compound  space group  functional  formation energy [eV/atom]
LiGaH4  I-42m  DFT (PBEsol)  -0.1